Calculated properties

We ran r2SCAN+rVV10 on Ba5SrAs4 in Immm and found that its permittivity at 633 nm (ε1) is 10 and its permittivity at 633 nm (ε2) is 4.7.
We ran r²SCAN on tetragonal Ti3NiGa2 in P4/mmm, tetragonal and found that its permittivity at 633 nm (ε1) is 4.0 and its permittivity at 633 nm (ε2) is 18.
We ran r²SCAN on tetragonal TiGa2Al in I-4m2, tetragonal and found that its permittivity at 633 nm (ε1) is 15 and its permittivity at 633 nm (ε2) is 20.
We ran r²SCAN on Sr2PdGa7 in P-4m2 and found that its permittivity at 633 nm (ε1) is 1.4 and its permittivity at 633 nm (ε2) is 26.
We ran r²SCAN on VCrRuGe in F-43m and found that its permittivity at 633 nm (ε1) is 28 and its permittivity at 633 nm (ε2) is 22.
We ran r²SCAN on SrAg8In4 in I4/mmm and found that its permittivity at 633 nm (ε1) is -19 and its permittivity at 633 nm (ε2) is 14.
We ran r²SCAN on cubic Er4Rh7Ge6 in Im-3m, cubic and found that its permittivity at 633 nm (ε1) is 8.2 and its permittivity at 633 nm (ε2) is 29.
We ran r²SCAN on cubic Ca2Rh6B in Fm-3m, cubic and found that its permittivity at 633 nm (ε1) is -14 and its permittivity at 633 nm (ε2) is 15.
We ran r²SCAN on tetragonal La2Sc4Sn3O2 in I4/mmm, tetragonal and found that its permittivity at 633 nm (ε1) is 6.0 and its permittivity at 633 nm (ε2) is 14.
When hexagonal Tb2RhSi3 in P63/mmc, hexagonal is calculated with r²SCAN, the permittivity at 633 nm (ε1) is 2.2 and the permittivity at 633 nm (ε2) is 22.
We ran r²SCAN on LiBa3Os2O9 in P63/mmc and found that its permittivity at 633 nm (ε1) is 7.9 and its permittivity at 633 nm (ε2) is 5.2.
When monoclinic ordered RhSn0.75Si0.25 in Pm, monoclinic is calculated with r²SCAN, the permittivity at 633 nm (ε1) is 0.84 and the permittivity at 633 nm (ε2) is 17.
When Ba2Pd4AuGa3 in P-4m2 is calculated with r²SCAN, the permittivity at 633 nm (ε1) is -6.1 and the permittivity at 633 nm (ε2) is 13.
When orthorhombic CaIrGa2Al2 in Pmma, orthorhombic is calculated with r²SCAN, the permittivity at 633 nm (ε1) is 17 and the permittivity at 633 nm (ε2) is 28.
We ran r²SCAN on TiCuAu2 in Pmmn and found that its permittivity at 633 nm (ε1) is 0.57 and its permittivity at 633 nm (ε2) is 16.
When Sc2MgTiN in P4/mmm is calculated with r²SCAN, the permittivity at 633 nm (ε1) is 5.1 and the permittivity at 633 nm (ε2) is 17.